Task: estimate the GGA-PBEsol result for yttrium phosphate (YPO4) in No. 180.
Answer: unit cell volume 367.1 Å³ and number of formula units Z 3

Q: What does r²SCAN give for Ge3C in No. 11?
A: The unit cell volume is 140.1 Å³, the number of atoms in the cell is 8 and the volume per atom is 17.51 Å³.

Task: estimate the SevenNet-0 (machine-learned potential) result for NiFe in No. 221.
Answer: unit cell volume (2 atoms) 23.08 Å³

Task: estimate the HSE result for ZnTi6Sb2 in No. 189.
Answer: unit cell volume 159.7 Å³, number of formula units Z 1 and volume per atom 17.74 Å³

Q: What does r2SCAN+D3(BJ) give for AlBN2 in P-4m2?
A: The unit cell volume is 32.00 Å³ and the number of atoms in the cell is 4.

Task: estimate the DFT-LDA result for Ni2ZrAs2 in No. 139.
Answer: unit cell volume (Z = 2) 145.3 Å³

Task: estimate the SG4 result for MgAlGaO4 in Imma.
Answer: unit cell volume (Z = 4) 278.8 Å³

Q: What does vdW-DF give for Nb4CN3 in No. 65?
A: The unit cell volume is 181.8 Å³ and the number of formula units Z is 2.

Q: What does GGA-PBE give for Ti2LaKO6 in No. 123?
A: The unit cell volume is 121.7 Å³, the number of formula units Z is 1 and the volume per atom is 12.17 Å³.

Task: estimate the GGA-PBE result for HfSi5N8 in I-4.
Answer: unit cell volume (28 atoms) 298.7 Å³

Task: estimate the PBE+D3 result for Bi2AlGa in No. 156.
Answer: unit cell volume 131.8 Å³ and number of formula units Z 1

Task: estimate the HSE result for IrZrSr2O6 in No. 12.
Answer: unit cell volume 258.9 Å³, number of atoms in the cell 20 and volume per atom 12.94 Å³